Simulation summary

Q: What does r2SCAN+U give for Mg14MnVO16 [P4/mmm]?
A: The elastic constant (C11) is 311 GPa, the elastic constant (C12) is 95.6 GPa, the elastic constant (C13) is 95.4 GPa, the elastic constant (C33) is 312 GPa, the elastic constant (C44) is 142 GPa and the elastic constant (C66) is 141 GPa.

Task: estimate the DFT (r2SCAN) result for SrGa2Ge2O8 [P21/c].
Answer: elastic constant (C44) 42.3 GPa, elastic constant (C55) 23.7 GPa, elastic constant (C66) 34.3 GPa, elastic constant (C15) -2.3 GPa, elastic constant (C25) -1.6 GPa and elastic constant (C35) 1.4 GPa